Simulation summary

We ran r2SCAN+U on K2FeF5·H2O [C2/c, No. 15] and found that its 3p-projected electron count per K site in the occupied bands is 6.0, its centre of gravity of the occupied K 3p states with respect to the top of the valence band is -10.12 eV, its 3d-projected electron count per Fe site in the occupied bands is 5.5, its centre of gravity of the occupied Fe 3d states with respect to the top of the valence band is -5.01 eV, its 2p-projected electron count per O site in the occupied bands is 5.1 and its centre of gravity of the occupied O 2p states with respect to the top of the valence band is -3.41 eV. We ran r2SCAN on Hf2Ni2Rh4C [I4/mmm, No. 139] and found that its modulus of rigidity (G) is 98.0 GPa, its Young modulus is 258 GPa, its Poisson's ratio ν is 0.32, its density is 12.4 g/cm3, its B is 233 GPa and its universal elastic anisotropy index is 0.21. When zirconium vacancy (V_Zr) diffusion in Zr11Os4 [Fm-3m, No. 225] (path: the easiest) is calculated with r2SCAN on a learned potential's paths, the migration barrier E_m is 1.09 eV. We ran HSE06 on an yttrium substitutional on lanthanum in glassy La–Hf–O (18.2 at.% La, 18.2 at.% Hf and 63.6 at.% O) (remark: this method missed its lab check; a learned potential made the glass; only 2 of 6 sites gave a value) and found that its site-to-site standard deviation of the vertical transition level (-1 → 0) relative to the valence band maximum is 0.16 eV. When Y2RuIrZn [Imm2, No. 44] is calculated with r2SCAN, the worst-axis ρ_0λ is 19.4 ×10⁻¹⁶ Ω m². We ran PBEsol on ordered Mg0.2Cd0.4Hg0.4Se [I-4m2, No. 119] (-1.2% uniaxial strain parallel to [110]) and found that its lowest Γ-point phonon frequency excluding acoustic modes (imaginary reported as negative) is 19.74 cm⁻¹. When Rb2ScAlF4Cl4 [I4/mmm, No. 139] is calculated with PET-MAD-S 1.6 (machine-learned potential), the cell volume per atom is 21.1 A^3/atom. When NaHoWO4(SeO4) [I-4, No. 82] is calculated with r2SCAN shifted to the HSE06 gap, the refractive index at 589 nm (E ⊥ c) is 1.95 and the RI at 589 nm (along c) is 1.94. We ran r2SCAN+U+rVV10 on LiMn5Br12 [C2/m, No. 12] and found that its 3d-projected electron count per Mn site in the occupied bands is 5.2, its occupied Mn 3d band center relative to the Fermi level is -3.48 eV, its 4p-projected electron count per Br site in the occupied bands is 5.5 and its occupied Br 4p band center relative to the Fermi level is -2.27 eV. When a platinum substitutional on nickel in Ni2Si3 [P6_3/mmc, No. 194] (1 in every 12 substituted) is calculated with HSE06, the substitutional energy is -0.43 eV. We ran r2SCAN on Pt2Ag6Au [C2/m, No. 12] and found that its 5d-projected electron count per Pt site in the occupied bands is 9.3, its occupied Pt 5d band center relative to the Fermi level is -2.26 eV, its 4d-projected electron count per Ag site in the occupied bands is 9.9, its occupied Ag 4d band center relative to the Fermi level is -4.58 eV, its 5d-projected electron count per Au site in the occupied bands is 9.7 and its occupied Au 5d band center relative to the Fermi level is -4.30 eV. We ran r2SCAN on K2EuNb2O7 [I4/mmm, No. 139] and found that its NN Nb–O separation is 1.85 Å, its NN Eu–O separation is 2.73 Å and its NN K–O separation is 2.73 Å. When BaHg(SeO4)2 [R-3] is calculated with r2SCAN, the conduction-band effective mass parallel to the ab plane is 0.48 mₑ and the m_e*[001] is 0.59 mₑ. We ran vdW-DF-cx on Ni5Co2Sn [I4/mmm, No. 139] and found that its theoretical band-gap energy is 0.00 eV. When Ta4Nb5W2 [P-1, No. 2] is calculated with r2SCAN, the density of states at the Fermi level with spin-orbit coupling is 1.11 per eV per atom and the E_coh (SOC) is 7.02 eV/atom. We ran r2SCAN on Y2NiIrGa4 [Amm2, No. 38] and found that its theoretical E_gap with SO coupling is 0.00 eV.